## SrAl2H2 [P-3m1], (01-11) face, top layer H, then Al
r2SCAN results
surface energy γ: 0.86 J/m²

## C7H6N6O2 [P-1]
r2SCAN+rVV10 results
44 component of the elastic stiffness tensor in Voigt notation: 3.4 GPa
55 component of the elastic stiffness tensor in Voigt notation: 7.0 GPa
66 component of the elastic stiffness tensor in Voigt notation: 14.5 GPa
14 component of the elastic stiffness tensor in Voigt notation: 0.2 GPa
15 component of the elastic stiffness tensor in Voigt notation: -0.2 GPa
16 component of the elastic stiffness tensor in Voigt notation: 14.7 GPa